Cs2Rb2Cd4Sb3As (space group I4mm) was studied in vdW-DF-cx (remark: doubtful: it includes the strain energy of another functional's geometry), where its energy of mixing from CsRbCd2Sb2 and CsRbCd2As2 in the P4mm structure equals 8.502 meV/atom.